{"formula": "Ni4P11", "sg": "Cm", "xc": "r2SCAN", "calculated bandgap energy [eV]": 0.00}